Computed values

DFT-PBE gives Pd₅In₃ [#55] a magnetic moment per formula unit of 0.00 μB.
r2SCAN+U predicts that Ca2ScMoO6 [P21/c] has a magnetic moment of 1.0 μB/formula unit.
DFT-PBE predicts that Co₂RuPtCu₄ [#99] (remark: another spin order may be lower) has a magnetic moment of 2.28 μB per formula unit.
HSE06+D3 predicts that SnGeI₄ [#10] has a total magnetic moment of 0.00 μB per formula unit.